First-principles data

Crystal  Space group  Case  Method  Remark  Result
MgZrO3  R3c  -  r2SCAN meta-GGA  -  wavenumber of the highest-lying longitudinal polar phonon 757 cm⁻¹
AlSrSi  I41md  -  r2SCAN meta-GGA  -  Vzz at the Sr nucleus -0.67 ×10²¹ V/m²; asymmetry parameter of the electric field gradient at Sr 0.11; abs(CQ) for Sr 4.95 MHz; position of the highest-frequency peak in the strontium NQR spectrum 0.824 MHz; Vzz at the Al nucleus -0.70 ×10²¹ V/m²; asymmetry parameter of the electric field gradient at Al 0.92
CuAgScY(1 1 0)  P4mm  7.2-Å-thick slab  HSEsol  -  density of states within about 0.2 eV of the Fermi energy 0.643 states/eV per atom
Mg3Te2Se  Cc  nitrogen dopant on a tellurium site (NTe), crystallographic site 4a located at 0.39, 0.25, 0.64  r2SCAN+rVV10 with HSE06 band edges  further charges may be stable  no. of unpaired electrons for defect charge 0 1; no. of unpaired electrons for defect charge -1 0.00
ZnHgMg2S4  I-42m  electrons in the conduction band  r2SCAN+SOC  -  maximum PF/τ at 300 K 1.9 ×10¹⁰ W/(m K² s); maximum PF/τ at 600 K 5.2 ×10¹⁰ W/(m K² s); maximum PF/τ at 900 K 9.3 ×10¹⁰ W/(m K² s)
CrBaO4(1 1 0)  I41/amd  8.3-Å-thick slab  SCAN+rVV10  -  E_vac − E_CBM 4.2 eV
Zn3Au2Ca3  Cmcm  -  r2SCAN meta-GGA  -  real part of the dielectric function at 633 nm -8.9; imaginary dielectric function ε2(633 nm) 12
Ti2ZrS4Se2  P3m1  on the lattice of Hf2ZrS4Se2  rVV10  -  lowest optical phonon frequency at Γ (imaginary shown as negative) -103.6 cm⁻¹